With SevenNet-l3i5 (machine-learned potential), we obtain for tetragonal BaCu2O2 (I4_1/amd, tetragonal) a cell volume V of 340.6 Å³ and a number of formula units Z of 4.

With DFT-PBEsol, we obtain for rutile SnO2 (P42/mnm) a cell volume V of 72.69 Å³ and a number of formula units Z of 2.

With HSE03, we obtain for trigonal Cd2Be2SeTe3 (P3m1, trigonal) a cell volume V of 216.9 Å³ and a number of formula units Z of 1.

With DFT-r2SCAN, we obtain for Ti2HfCN2 (Imm2) a cell volume V (12 atoms) of 126.1 Å³.

With DFT-r2SCAN, we obtain for orthorhombic Sr4Pt (Cmce, orthorhombic) a cell volume V (Z = 4) of 920.6 Å³.

Calculations on moganite (SiO2) (C2/c) with non-SCC DFTB (tight binding) yield a cell volume V of 451.7 Å³ and a number of atoms in the cell of 36.

Calculations on tetragonal CoPdZn2 (P4/mmm, tetragonal) with DFT-PBEsol yield a cell volume V (Z = 1) of 49.68 Å³.

Calculations on trigonal PtS2O6F2 (P-3, trigonal) with r²SCAN+rVV10 yield a cell volume V (11 atoms) of 150.5 Å³.

With r²SCAN+U+rVV10, we obtain for trigonal MnCr2O8 (P-3, trigonal) a cell volume V of 141.6 Å³, a number of atoms in the cell of 11 and a volume per atom of 12.87 Å³.

With DFT (LDA), we obtain for tetragonal Li4NI (P4/nmm, tetragonal) a cell volume V (12 atoms) of 231.4 Å³.

Calculations on B2 ScAg with PET-MAD-S 1.6 (machine-learned potential) yield a cell volume V of 40.09 Å³ and a number of atoms in the cell of 2.

Calculations on hexagonal MnFeAs (P-62m, hexagonal) with DFT-r2SCAN yield a cell volume V (9 atoms) of 127.4 Å³.

Calculations on monoclinic KNa4(CN2)2(N3) (C2/m, monoclinic) with DFT-r2SCAN yield a cell volume V of 377.4 Å³, a number of atoms in the cell of 28 and a volume per atom of 13.48 Å³.

Calculations on triclinic SnZrICl5 (P1, triclinic) with PET-OMAD-S (machine-learned potential) yield a cell volume V of 239.9 Å³ and a number of atoms in the cell of 8.

With DFT-r2SCAN, we obtain for trigonal Ru2CoAg (P3m1, trigonal) a cell volume V (Z = 1) of 55.59 Å³.

With DFT-PBEsol, we obtain for tetragonal Rb2Cd2F4BrCl (I4mm, tetragonal) a cell volume V (Z = 2) of 466.8 Å³.

With BEEF-vdW, we obtain for orthorhombic Y2PtZn (Amm2, orthorhombic) a cell volume V of 184.9 Å³ and a number of atoms in the cell of 8.

Calculations on ThUAl6 (P-6m2) with DFT-PBE yield a cell volume V (8 atoms) of 163.3 Å³.

With DFT-r2SCAN, we obtain for LiPt2CdH (P4/mmm) a cell volume V of 64.05 Å³, a number of atoms in the cell of 5 and a volume per atom of 12.81 Å³.

With DFT-PBEsol, we obtain for HP-Bi2O3 (P31c, trigonal) a cell volume V of 307.9 Å³ and a number of atoms in the cell of 20.

With DFT-HSE06, we obtain for skutterudite RhAs3 a cell volume V (Z = 8) of 604.5 Å³ and a volume per atom of 18.89 Å³.

Calculations on hexagonal BiTeCl (P6_3mc, hexagonal) with SCAN yield a cell volume V of 203.0 Å³, a number of formula units Z of 2 and a volume per atom of 33.84 Å³.

With PBE+D3(BJ), we obtain for rock-salt RbCl a cell volume V of 289.2 Å³, a number of atoms in the cell of 8 and a volume per atom of 36.15 Å³.

With PET-OMat-S (machine-learned potential), we obtain for tetragonal V4Nb4Mo (I4/mmm, tetragonal) a cell volume V of 286.7 Å³ and a number of formula units Z of 2.